Calculated properties

| Formula | Space group | System | Functional | Result |
|---|---|---|---|---|
| Li2CeP2 | No. 164 | at 300 K | DFT (r2SCAN) | cubic anharmonicity of the forces at classical thermal amplitudes as a percentage of the harmonic term 19; four-phonon scattering as a percentage of all scattering of heat-carrying phonons 5; wave-like tunneling share of κL in percent 1 |
| NaIO3 | Pnma | at 300 K | DFT (r2SCAN) | cubic anharmonicity of the forces at classical thermal amplitudes as a percentage of the harmonic term 18; four-phonon scattering as a percentage of all scattering of heat-carrying phonons 16; wave-like tunneling share of κL in percent 19 |
| patronite VS4 | C2/c | at 300 K | r2SCAN+rVV10 | cubic anharmonicity of the forces at classical thermal amplitudes as a percentage of the harmonic term 17; four-phonon scattering as a percentage of all scattering of heat-carrying phonons 11; wave-like tunneling share of κL in percent 3 |
| CaTi2O5 | No. 59 | at 600 K | DFT (r2SCAN) | cubic anharmonicity of the forces at classical thermal amplitudes as a percentage of the harmonic term 22; four-phonon scattering as a percentage of all scattering of heat-carrying phonons 13; wave-like tunneling share of κL in percent 19 |
| AgMgGaTe3 | No. 8 | at 300 K | r2SCAN+rVV10 | cubic anharmonicity of the forces at classical thermal amplitudes as a percentage of the harmonic term 23; four-phonon scattering as a percentage of all scattering of heat-carrying phonons 26; wave-like tunneling share of κL in percent 3 |
| Cs2Rb2ZnBi2 | R-3m | at 300 K | r2SCAN+rVV10 | cubic anharmonicity of the forces at classical thermal amplitudes as a percentage of the harmonic term 29; four-phonon scattering as a percentage of all scattering of heat-carrying phonons 18; wave-like tunneling share of κL in percent 12 |
| BaCo2V2O8 | I41/acd | at 300 K | r2SCAN+U | cubic anharmonicity of the forces at classical thermal amplitudes as a percentage of the harmonic term 15; four-phonon scattering as a percentage of all scattering of heat-carrying phonons 8; wave-like tunneling share of κL in percent 23 |
| MgIn2N2 | No. 166 | at 300 K | DFT (r2SCAN) | cubic anharmonicity of the forces at classical thermal amplitudes as a percentage of the harmonic term 17; four-phonon scattering as a percentage of all scattering of heat-carrying phonons 7; wave-like tunneling share of κL in percent 2 |
| alpha-dysprosium(III) sulfide | - | at 300 K | DFT (r2SCAN) | cubic anharmonicity of the forces at classical thermal amplitudes as a percentage of the harmonic term 15; four-phonon scattering as a percentage of all scattering of heat-carrying phonons 5; wave-like tunneling share of κL in percent 6 |
| Pt(SO4)2 | C2/m | at 300 K | r2SCAN+rVV10 | cubic anharmonicity of the forces at classical thermal amplitudes as a percentage of the harmonic term 13 |
| ZnGeAsP | Cc | at 600 K | DFT (r2SCAN) | cubic anharmonicity of the forces at classical thermal amplitudes as a percentage of the harmonic term 23; four-phonon scattering as a percentage of all scattering of heat-carrying phonons 14; wave-like tunneling share of κL in percent 1 |
| SrLaZnRuO6 | Pc | at 300 K | DFT (r2SCAN) | cubic anharmonicity of the forces at classical thermal amplitudes as a percentage of the harmonic term 16; four-phonon scattering as a percentage of all scattering of heat-carrying phonons 8; wave-like tunneling share of κL in percent 16 |
| As2SeS2 | No. 14 | at 300 K | r2SCAN+rVV10 | cubic anharmonicity of the forces at classical thermal amplitudes as a percentage of the harmonic term 17; four-phonon scattering as a percentage of all scattering of heat-carrying phonons 9; wave-like tunneling share of κL in percent 7 |